* YRhGa3 [Pm-3m]: r2SCAN meta-GGA imaginary part of the dielectric constant due to interband transitions at 0.5 eV 63, imaginary part of the dielectric constant due to interband transitions at 0.75 eV 33, imaginary part of the dielectric constant due to interband transitions at 1 eV 27, imaginary part of the dielectric constant due to interband transitions at 1.25 eV 24, imaginary part of the dielectric constant due to interband transitions at 1.5 eV 24, imaginary part of the dielectric constant due to interband transitions at 2 eV 20
* ordered Mg0.75Cd0.125Zn0.125O [P4/mmm]: r2SCAN meta-GGA lattice mismatch strain on Ge(001) (best symmetry-preserving match) 7.1 %, area of the smallest cell lattice-matched to germanium (001) to within 2% 145 Å², in-plane strain for the best simple symmetry-conserving match to the germanium (001) substrate 7.1 %, misfit strain for the best simple lattice match to Ge(001) 7.1 %
* ferric arsenate [Imma]: r2SCAN+U and HSE06 optical permittivity ε_opt 3.57, ionic dielectric constant 6.58, refractive index n 1.89, birefringence Δn 0.117, reflectivity below the band gap 0.095, electronic polarisability 8.83 Å³ per formula unit
* As16S17 [P1], wavelength: 355, thickness: 2000, diameter: 50, bias: 3, gap: HSE06, bands: semilocal: a photodiode's simulation (drift-diffusion, with HSE06's gap and AMSET on r2SCAN's bands) (remark: without piezoelectric scattering) photodiode f_3dB 0.84 GHz, bandwidth-efficiency product 0.84 GHz, photodiode saturation current density 26.4 A/cm²
* Ag2GaCrF8 [Cmmm]: r2SCAN+U shifted to the HSE06 gap long-wavelength refractive index 1.58, optical permittivity ε_opt 2.51, optical constant n at 589 nm 1.60, long-wavelength Δn 0.077, birefringence at 589 nm 0.087, V-number 40
* Zn2InGaO5 [P63/mmc]: r2SCAN meta-GGA electric field gradient (EFG) Vzz at zinc nuclei -0.68 ×10²¹ V/m², EFG asymmetry parameter η at the Zn site 0.00, size of the Zn NMR quadrupolar coupling CQ 2.01 MHz, maximum zinc nuclear quadrupole resonance (NQR) frequency 0.602 MHz, electric field gradient (EFG) Vzz at indium nuclei 7.33 ×10²¹ V/m², EFG asymmetry parameter η at the In site 0.00
* BaAlV2O8 [P-3m1]: r2SCAN meta-GGA total magnetic moment per atom 0.1 μB per atom
* GdInO3 [Pnma]: r2SCAN meta-GGA electric field gradient (EFG) Vzz at gadolinium nuclei -20.2 ×10²¹ V/m², EFG asymmetry parameter η at the Gd site 0.70, size of the Gd NMR quadrupolar coupling CQ 622 MHz, maximum gadolinium nuclear quadrupole resonance (NQR) frequency 335 MHz, electric field gradient (EFG) Vzz at indium nuclei 4.02 ×10²¹ V/m², EFG asymmetry parameter η at the In site 0.75